{"formula": "cubic caesium calcium bromide", "xc": "DFT-r2SCAN", "volume of the unit cell [Å³]": 186.6, "number of formula units Z": 1, "volume per atom [Å³]": 37.31}
{"formula": "titanium hafnium niobium carbide TiHf2NbC4", "sg": "Pmm2, no. 25", "xc": "DFT-HSE06", "unit cell volume [Å³]": 91.92, "number of atoms in the cell": 8, "volume per atom [Å³]": 11.49}
{"formula": "chromium vanadium oxide CrVO3", "sg": "R3c, no. 161", "xc": "r2SCAN+U", "volume of the unit cell (hexagonal axes) [Å³]": 297.6, "number of atoms in the cell": 30}
{"formula": "strontium titanium niobium oxide Sr2TiNbO6", "sg": "P4/mmm, no. 123", "xc": "DFT-PBEsol", "unit-cell volume [Å³]": 124.3, "number of formula units Z": 1, "volume per atom [Å³]": 12.43}
{"formula": "tungsten molybdenum sulfide WMoS4", "sg": "P-6m2, no. 187", "xc": "r2SCAN+D3(BJ)", "conventional cell volume [Å³]": 107.5, "number of atoms in the cell": 6}
{"formula": "Cu2In intermetallic", "sg": "C2/c, no. 15", "xc": "PET-OMat-S (machine-learned potential)", "unit cell volume (Z = 4) [Å³]": 182.8, "volume per atom [Å³]": 15.23}
{"formula": "yttrium scandium selenide YScSe2", "sg": "P-3m1, no. 164", "xc": "r2SCAN+SOC", "unit cell volume (Z = 1) [Å³]": 89.95}
{"formula": "iron trigallide", "sg": "P4_2/mnm, no. 136", "xc": "DFT-r2SCAN", "unit cell volume (Z = 4) [Å³]": 248.5, "volume per atom [Å³]": 15.53}